crystal & space group & theory & result \\
\hline
ordered Cd$_{0.25}$Zn$_{0.75}$Se & #115 & MS-PBEl & volume of the conventional unit cell 197.9 Å³; number of atoms in the cell 8; volume per atom 24.74 Å³ \\
Li3MoO3Br3 & R3 & HSE & unit cell volume (hexagonal axes, Z = 3) 538.9 Å³ \\
ferrous oxide & #131 & r2SCAN+U & unit cell volume 48.76 Å³; number of atoms in the cell 4; volume per atom 12.19 Å³ \\
cadmium orthostannate & #55 & r²SCAN & cell volume V 177.6 Å³; number of formula units Z 2; volume per atom 12.68 Å³ \\
HfTa$_3$Ga$_2$ & #42 & r²SCAN & unit cell volume (Z = 4) 415.7 Å³ \\
Nb$_4$N$_2$PAs & #187 & r²SCAN & unit cell volume 110.7 Å³; number of atoms in the cell 8 \\
Li14MnCuO9 & P3 & GGA-PBEsol & volume of the conventional unit cell (25 atoms) 226.2 Å³ \\
Ce3Pd3Bi4 & I-43d & revPBE+D3 & unit-cell volume 958.0 Å³; number of atoms in the cell 40; volume per atom 23.95 Å³ \\
Co$_3$MnFeSi$_3$ & #162 & GGA-PBE & cell volume V 188.2 Å³; number of atoms in the cell 16 \\
chalcopyrite zinc tin antimonide & - & GGA-PBEsol & volume of the unit cell (16 atoms) 493.0 Å³; volume per atom 30.81 Å³ \\
V2SiGe & P21 & HSE & cell volume V 107.5 Å³; number of formula units Z 2 \\
Sr$_2$RhAl & #160 & GGA-PBEsol & unit-cell volume (hexagonal axes, Z = 3) 383.8 Å³ \\